Calculated properties

Compound & Space group & Case & Functional & Remark & Energy of formation [eV] \\
\hline
Mg5ZnO6 & P31m & neutral Mg vacancy (site 1 of 2), 36-atom cell, from the pure elements & PBEsol & doubtful: the cell isn't fully relaxed & 8.9 \\
TiSnS3Se & P3m1 & neutral S vacancy (site 2 of 3), under +1.6% of biaxial strain in the (0001) plane, 24-atom cell, from the pure elements & LDA & doubtful: it includes the strain energy of another functional's geometry & 2.7 \\
cubic BaSnO₃ & Pm-3m & neutral O monovacancy (V_O), O-rich growth conditions & r2SCAN & - & 4.4 \\
ordered Hf₀.₂₅Zr₀.₇₅O₂ & Amm2 & neutral Zr monovacancy (V_Zr) (site 2 of 2), relative to the pure elements, supercell of 24 atoms & rSCAN & doubtful: it includes the strain energy of another functional's geometry & 18.6 \\
Cs₂MnTe₂ & C2/c & neutral H interstitial defect (Hᵢ), relative to the pure elements, supercell of 30 atoms & PBE & - & 0.8 \\
Ti₂NbMoN₄ & P-3m1 & neutral Mo on the Nb site (Mo_Nb), relative to the pure elements, supercell of 32 atoms & r2SCAN & - & 0.9 \\
Ge₂SiN₄ & I-42d & neutral Si monovacancy (V_Si), relative to the pure elements, supercell of 28 atoms & r2SCAN & - & 10.5 \\
millerite (NiS) & R3m & neutral S monovacancy (V_S), in the nickel-rich limit, using a cell of 30 atoms & PBE & doubtful: it includes the strain energy of another functional's geometry & 0.6 \\
ordered W₀.₇₅Mo₀.₂₅Se₁.₂₅Te₀.₇₅ & P3m1 & neutral Se on the Te site (Se_Te) (site 2 of 3), relative to the pure elements, supercell of 36 atoms & rev-vdW-DF2 & - & -0.9 \\
BC₂N & Pmm2 & neutral B monovacancy (V_B), relative to the pure elements, supercell of 32 atoms & PET-OMat-S (machine-learned potential) & - & 5.9 \\
ordered Si₀.₅Ge₀.₅ & P6₃mc & neutral Ge monovacancy (V_Ge) (site 2 of 2), in the silicon-rich limit, using a cell of 32 atoms & RPBE & doubtful: it includes the strain energy of another functional's geometry & 2.0 \\
GaAlPSb & R3m & neutral Ga-on-Al antisite, 28-atom cell, from the pure elements & RPBE & doubtful: it includes the strain energy of another functional's geometry & 0.1 \\
ordered CuGa₀.₅Al₀.₅O₂ & P-3m1 & neutral Ga monovacancy (V_Ga), relative to the pure elements, supercell of 32 atoms & r2SCAN & doubtful: it includes the strain energy of another functional's geometry & 7.1 \\
Sb2Se2Te & - & neutral Se vacancy (6-fold site) in a sheet, under -1.5% of biaxial strain in its plane, 35-atom cell, from the pure elements & PET-MAD-S 1.6 (machine-learned potential) & - & 1.4 \\
rock-salt CdS & - & neutral native S interstitial (Sᵢ), in the sulfur-rich limit, using a cell of 32 atoms & PET-OMat-S (machine-learned potential) & - & 1.5 \\
ordered In₀.₅GaAl₀.₅S₃ & R3 & neutral Li interstitial defect (Liᵢ), relative to the pure elements, supercell of 30 atoms & rev-vdW-DF2 & doubtful: it includes the strain energy of another functional's geometry & -0.9 \\
Hg₃STe₂ & P3m1 & neutral Hg on the S site (Hg_S), relative to the pure elements, supercell of 24 atoms & r2SCAN & doubtful & 1.2 \\
NbSiC₂ & P6₃mc & neutral Si on the Nb site (Si_Nb), relative to the pure elements, supercell of 32 atoms & r2SCAN & - & -0.1 \\
HfSn2S5Se & P3m1 & neutral S vacancy (site 2 of 5), 36-atom cell, from the pure elements & PBE+D3(BJ) & doubtful & 1.8 \\
Ta₂Nb₄C₃ & Cm & neutral Ta monovacancy (V_Ta) (site 2 of 2), relative to the pure elements, supercell of 27 atoms & LDA & - & 5.2 \\
SiGe3N4O2 & P1 & neutral O interstitial, 30-atom cell, from the pure elements & revPBE & doubtful: it includes the strain energy of another functional's geometry & 1.4 \\
ZrVAl₆ & P4/mmm & neutral Zr monovacancy (v_Zr), relative to the pure elements, supercell of 32 atoms & PBE & doubtful: it includes the strain energy of another functional's geometry & 1.7 \\
GeSSe & - & neutral Ge vacancy in a sheet, 48-atom cell, from the pure elements & revPBE & doubtful: it includes the strain energy of another functional's geometry & 1.5 \\
ordered Mg₀.₂₅Cd₀.₅Zn₀.₁₂₅Hg₀.₁₂₅Te & Imm2 & neutral Zn on the Mg site (Zn_Mg) (site 1 of 2), relative to the pure elements, supercell of 32 atoms & PBE & - & 0.9 \\
Cu₂CdSnO₄ & P312 & neutral O monovacancy (V_O) (4-fold site), relative to the pure elements, supercell of 24 atoms & PBEsol & - & 3.2 \\
ordered Sc₀.₇₅In₀.₁₂₅Al₀.₁₂₅N & Pmmm & neutral Sc monovacancy (V_Sc) (site 1 of 3), relative to the pure elements, supercell of 32 atoms & revPBE & doubtful: it includes the strain energy of another functional's geometry & 8.5 \\
Ac₃SbSe₃ & Cc & neutral Se monovacancy (V_Se), Se-rich growth conditions & r²SCAN+rVV10 & - & 4.6 \\
ScGe2SbTe5 & P3m1 & neutral Te vacancy (next to 3 Sc), 36-atom cell, from the pure elements & rVV10 & - & 3.0 \\
Nb3AlC2 & P63/mmc & neutral Nb-on-Al antisite, 48-atom cell, from the pure elements & PET-OMAD-S (machine-learned potential) & - & 1.1 \\
AlGaMgO₄ & R3m & neutral O monovacancy (V_O) (next to 1 Ga and 3 Mg), relative to the pure elements, supercell of 28 atoms & PBEsol & - & 5.6 \\
ordered AlP₀.₄As₀.₄Sb₀.₂ & Imm2 & neutral native Sb interstitial (Sbᵢ), relative to the pure elements, supercell of 30 atoms & r2SCAN & - & 4.2 \\
TiZr₂N₃ & P-3m1 & neutral B interstitial defect (Bᵢ), relative to the pure elements, supercell of 24 atoms & PET-MAD-S 1.6 (machine-learned potential) & - & 4.4 \\